compound	space group	system	method	result	measured
GaO6Sm3	Cmc21	-	r2SCAN	clamped-ion dielectric permittivity ε(∞) 3.97; ionic contribution to the dielectric constant 9.90; refraction index 1.99; birefringence 0.034; normal-incidence reflectance below the band gap 0.110; α_e 16.9 Å³ per formula unit	-
F4GeZn	C2/c	-	r²SCAN+rVV10	m_h* (DOS) 1.8 m₀; VB effective density of states at 300 K 6.2e+19 per cm³; splitting of the top two valence bands 1.36 eV	-
Ba5Ca2Sr2	P-3m1	-	r2SCAN	principal EFG component V_zz at the Sr site 1.43 ×10²¹ V/m²; (V_xx − V_yy)/V_zz at the Sr site 0.70; size of the Sr NMR quadrupolar coupling C_Q 10.6 MHz; highest NQR transition frequency for Sr 1.69 MHz; principal EFG component V_zz at the Ca site 0.93 ×10²¹ V/m²; (V_xx − V_yy)/V_zz at the Ca site 0.48	-
F6KPu2	I4/mmm	-	r²SCAN+U	magnetic moment at the Pu site 4.83 μB	-
LuNiZn	P-62m	-	r2SCAN	bulk elastic modulus 104 GPa	-
AgAu6Zn3	P21/m	-	r2SCAN	mean atoms-in-molecules (AIM) charge on Ag 0.24 e; mean atoms-in-molecules (AIM) charge on Au -0.37 e; mean atoms-in-molecules (AIM) charge on Zn 0.65 e	-
Cs2ZnCoO4	Fddd	-	r²SCAN+U	T_MFA 70 K; paramagnetic Curie–Weiss temperature -74 K	-
BrCa3Cl5	Amm2	-	optB88-vdW	heat of formation -2.59 eV/atom	-
monoclinic tungsten(IV) oxide	-	-	revPBE	heat of formation -1.73 eV/atom	formation enthalpy = -563 kJ/mol (298 K)
BiPd8Pt2	C2/m	-	r2SCAN	imaginary dielectric function ε_2 (interband only) at 0.5 eV 156; imaginary dielectric function ε_2 (interband only) at 0.75 eV 92; imaginary dielectric function ε_2 (interband only) at 1 eV 58; imaginary dielectric function ε_2 (interband only) at 1.25 eV 42; imaginary dielectric function ε_2 (interband only) at 1.5 eV 31; imaginary dielectric function ε_2 (interband only) at 2 eV 20	-
Cu3La8O16	P1	-	r2SCAN	energy above the ground-state hull 45 meV/atom; atomisation energy per atom 6.19 eV/atom; volumetric mass density 7.03 g cm⁻³	-
Cs2F6O2	P1	-	r2SCAN	mean atoms-in-molecules (AIM) charge on Cs 0.94 e; mean atoms-in-molecules (AIM) charge on O 0.27 e; mean atoms-in-molecules (AIM) charge on F -0.40 e	-
film of orthorhombic BiInO3(110) on brownmillerite Ba2In2O5(100)	-	-	r²SCAN+rVV10	ideal work of separation (W_sep) 2.43 J m-2; smallest cross-interface atomic separation 2.09 Å; interfacial dipole shift 0.290 eV	-
In4P4SZn	R3m	-	HSE06 with spin–orbit coupling	S (undoped, 900 K) -548 uV/K	-
Al2AuBaGe	I4mm	-	r2SCAN	total magnetic moment per atom 0.00 μB per atom	-
LaNi4Zn	P-6m2	-	r2SCAN	5d orbital population per La atom (occupied states) 2.6; barycentre of the filled part of the La 5d band referenced to the Fermi energy -2.86 eV; 4f orbital population per La atom (occupied states) 0.2; barycentre of the filled part of the La 4f band referenced to the Fermi energy -1.79 eV; 3d orbital population per Ni atom (occupied states) 8.9; barycentre of the filled part of the Ni 3d band referenced to the Fermi energy -1.71 eV	-
Pd2Ta5	I4/mmm	-	MACE-MPA-0 (machine-learned potential)	lowest zone-center optical phonon frequency (negative if imaginary) 61.58 1/cm	-
FeO6Sr2Ta	Fm-3m	-	r²SCAN+SOC	total magnetic moment per atom 0.50 μB per atom	-
Ca5Mn4O9	Cm	T = 300 K	r²SCAN+U	median mean free path (MFP) of heat-conducting phonons 26 nm; median heat-carrier speed 4.1 km s⁻¹; median lifetime of the phonons responsible for heat conduction 5.9 ps	-
ClFeO3Sr2	P4/nmm	T = 600 K	r²SCAN+U	cubic anharmonic force as a percentage of the harmonic force at classical thermal displacements 23; Γ_4ph as a percentage of Γ_total for heat-carrying phonons 19; coherences' conductivity κ_C as a percentage of total lattice thermal conductivity 22	-
ordered Rb1.5Na0.5WO4	P-3m1	-	r2SCAN	ratio of bulk to shear moduli (K/G) 1.79; longitudinal speed of sound 3.20 km s⁻¹; transverse speed of sound 1.81 km s⁻¹; Debye-averaged speed of sound 2.01 km s⁻¹; Θ_D 227 K; minimum phonon thermal conductivity 0.54 W/(m K)	-
O5PSb	Fddd	-	r2SCAN	principal EFG component V_zz at the Sb site -23.3 ×10²¹ V/m²; (V_xx − V_yy)/V_zz at the Sb site 0.47; size of the Sb NMR quadrupolar coupling C_Q 306 MHz; highest NQR transition frequency for Sb 88.4 MHz; principal EFG component V_zz at the P site 2.45 ×10²¹ V/m²; (V_xx − V_yy)/V_zz at the P site 0.26	-
O5Si2Ti	P1	-	r²SCAN+U	total magnetic moment per atom 0.00 μB per atom	-
AlCo3V2	P4/mmm	-	HSE12s	density of states N(E) averaged over approximately E_F ± 0.2 eV 0.307 states/eV per atom; spin polarization near the Fermi level 16.83 %; maximum site-projected spin moment 2.053 μB	-
lithium fluorosulfate	C2/m	-	HSE06	computed E_g 8.18 eV	-
BBrO3Sr2	P-3m1	-	r2SCAN	elastic shear modulus 29.8 GPa; E-modulus 75.7 GPa; transverse contraction ratio 0.27; volumetric mass density 4.11 g cm⁻³; bulk modulus under hydrostatic loading 50.8 GPa; A^U 0.80	-
Bi2Cu2HfO4SSe	Cmcm	-	r2SCAN	heat of formation -1.56 eV/atom	-
BaCu4S3	Cmcm	holes	HSE06 with spin–orbit coupling	thermopower S with 1e+18 carriers/cm³ at 600 K 539 uV/K; thermopower S with 1e+19 carriers/cm³ at 600 K 342 uV/K; thermopower S with 1e+20 carriers/cm³ at 600 K 160 uV/K; thermopower S with 1e+21 carriers/cm³ at 600 K 53 uV/K	-
Ni9Ge2S2	I-4m2	-	r2SCAN	λ 0.33; share of the total EPC constant due to the three lowest-frequency phonon branches 24 %; superconducting transition temperature 0.00 K; T_c^aniso 0.00 K; electronic heat capacity coefficient renormalised by electron-phonon coupling 23 mJ/(K² mol of formula units); electronic density of states N(E_F) for both spin directions 0.57 per eV per atom	-
Nb2WReSe8	Pmm2	In substituting for Re, 1 in 4	rVV10	density of states N(E) averaged over approximately E_F ± 0.4 eV 0.473 states/eV per atom; spin polarization near the Fermi level -1.02 %; maximum site-projected spin moment 0.137 μB	-
La3MgBi5	P63/mcm	(10-11) surface, ending in LaBi over Bi	r²SCAN+rVV10	E_vac − E_F 3.83 eV	-
AgAlAs4Si2	I-4	-	r2SCAN	volumetric mass density 4.57 g cm⁻³; signed distance to the hull of all other phases (positive above) 53 meV/atom; atomisation energy per atom 3.59 eV/atom	-